Calculated properties

[r²SCAN] Cu2FeGa (P4/mmm): interband part of Im ε(ω) at a photon energy of 0.5 eV = 46, interband part of Im ε(ω) at a photon energy of 0.75 eV = 41, interband part of Im ε(ω) at a photon energy of 1 eV = 29, interband part of Im ε(ω) at a photon energy of 1.25 eV = 28, interband part of Im ε(ω) at a photon energy of 1.5 eV = 37, interband part of Im ε(ω) at a photon energy of 2 eV = 32
[r²SCAN] NbRuGe (P-62m): interband part of Im ε(ω) at a photon energy of 3 eV = 20, interband part of Im ε(ω) at a photon energy of 5 eV = 10
[r²SCAN] ScTi2W (P4/mmm): interband part of Im ε(ω) at a photon energy of 3 eV = 15, interband part of Im ε(ω) at a photon energy of 5 eV = 10
[r²SCAN] trigonal Sc2Ir3In (No. 164): interband part of Im ε(ω) at a photon energy of 3 eV = 9.4, interband part of Im ε(ω) at a photon energy of 5 eV = 14
[r²SCAN] orthorhombic WMo3 (No. 65): interband part of Im ε(ω) at a photon energy of 3 eV = 24, interband part of Im ε(ω) at a photon energy of 5 eV = 25
[r²SCAN] Y2InC (P63/mmc): interband part of Im ε(ω) at a photon energy of 3 eV = 5.8, interband part of Im ε(ω) at a photon energy of 5 eV = 8.1
[r²SCAN] orthorhombic Y2Ga3Al3 (No. 47): interband part of Im ε(ω) at a photon energy of 3 eV = 16, interband part of Im ε(ω) at a photon energy of 5 eV = 7.2
[r²SCAN] orthorhombic ScMgNi (No. 63): interband part of Im ε(ω) at a photon energy of 3 eV = 10, interband part of Im ε(ω) at a photon energy of 5 eV = 4.0
[r²SCAN] hexagonal Pd6GeSb2 (No. 189): interband part of Im ε(ω) at a photon energy of 3 eV = 11, interband part of Im ε(ω) at a photon energy of 5 eV = 6.7
[r²SCAN] Sc3ZrSn2N2 (P3m1): interband part of Im ε(ω) at a photon energy of 0.5 eV = 69, interband part of Im ε(ω) at a photon energy of 0.75 eV = 40, interband part of Im ε(ω) at a photon energy of 1 eV = 25, interband part of Im ε(ω) at a photon energy of 1.25 eV = 22, interband part of Im ε(ω) at a photon energy of 1.5 eV = 18, interband part of Im ε(ω) at a photon energy of 2 eV = 17
[r²SCAN] hexagonal YCu2Al (No. 194): interband part of Im ε(ω) at a photon energy of 0.5 eV = 51, interband part of Im ε(ω) at a photon energy of 0.75 eV = 29, interband part of Im ε(ω) at a photon energy of 1 eV = 25, interband part of Im ε(ω) at a photon energy of 1.25 eV = 17, interband part of Im ε(ω) at a photon energy of 1.5 eV = 11, interband part of Im ε(ω) at a photon energy of 2 eV = 15
[r²SCAN] orthorhombic YSc (No. 51): interband part of Im ε(ω) at a photon energy of 0.5 eV = 26, interband part of Im ε(ω) at a photon energy of 0.75 eV = 31, interband part of Im ε(ω) at a photon energy of 1 eV = 30, interband part of Im ε(ω) at a photon energy of 1.25 eV = 25, interband part of Im ε(ω) at a photon energy of 1.5 eV = 19, interband part of Im ε(ω) at a photon energy of 2 eV = 19
[r2SCAN+rVV10] GdAs (Fm-3m): interband part of Im ε(ω) at a photon energy of 0.5 eV = 0.67, interband part of Im ε(ω) at a photon energy of 0.75 eV = 5.8, interband part of Im ε(ω) at a photon energy of 1 eV = 11, interband part of Im ε(ω) at a photon energy of 1.25 eV = 11, interband part of Im ε(ω) at a photon energy of 1.5 eV = 13, interband part of Im ε(ω) at a photon energy of 2 eV = 10
[r²SCAN] monoclinic La3RhAl (No. 12): interband part of Im ε(ω) at a photon energy of 0.5 eV = 78, interband part of Im ε(ω) at a photon energy of 0.75 eV = 51, interband part of Im ε(ω) at a photon energy of 1 eV = 34, interband part of Im ε(ω) at a photon energy of 1.25 eV = 29, interband part of Im ε(ω) at a photon energy of 1.5 eV = 29, interband part of Im ε(ω) at a photon energy of 2 eV = 21
[r²SCAN] La2B3C2 (Cmmm): interband part of Im ε(ω) at a photon energy of 3 eV = 7.3, interband part of Im ε(ω) at a photon energy of 5 eV = 5.2
[r²SCAN] orthorhombic Sc3Cu6Ga5 (No. 71): interband part of Im ε(ω) at a photon energy of 3 eV = 11, interband part of Im ε(ω) at a photon energy of 5 eV = 9.4